Computed values

1. ScFeSb (P63mc): AM05+SOC (remark: another spin order may be lower) net magnetic moment 1.39 μB/formula unit
2. Ca₂CoRh₃ (R-3m, #166): PBEsol (remark: another spin order may be lower) magnetic moment 1.60 μB per formula unit
3. Mg₂FeClBr₅ (P3m1, #156): HSE06 (remark: another spin order may be lower) magnetic moment per formula unit 4.00 μB
4. Sm₄Cu₅P₇ (I-42m, #121): r2SCAN (remark: 4f moments left out) magnetic moment per formula unit 0.00 μB
5. inverse Heusler Mn₂CoSi: r2SCAN total spin moment 7.77 μB/formula unit
6. CuCo₄GaSe₆ (C222, #21): r2SCAN magnetic moment 0.00 μB per formula unit
7. NaHgP (P6₃/mmc, #194): r2SCAN total magnetic moment 0.00 μB/formula unit
8. Ba2MnFeO5 (Pma2): r2SCAN total spin moment per formula unit 0.00 μB
9. Cu3Co (R-3m): r2SCAN (remark: other calculations of this phase find no net moment) total spin moment 1.68 μB per formula unit
10. CaMo₄Au₂ (Pmma, #51): r2SCAN net moment per formula unit 0.00 μB
11. Na₄Li₂VO₅ (Cmcm, #63): PBE+U (remark: another spin order may be lower) net moment 1.00 μB/formula unit
12. In₂TiO₅ (Pnma, #62): r2SCAN total magnetic moment per formula unit 0.00 μB
13. Sc₅Pb₃ (P6₃/mcm, #193): revTPSS net magnetic moment 0.00 μB per formula unit
14. Ca₂P₂Se₆ (P2₁/c, #14): r²SCAN+rVV10 net moment 0.00 μB/formula unit
15. BaMg2Au4 (I4/mmm): r2SCAN net magnetic moment 0.00 μB per formula unit
16. Ag₂CdO₄ (P-1, #2): r2SCAN magnetic moment 0.00 μB per formula unit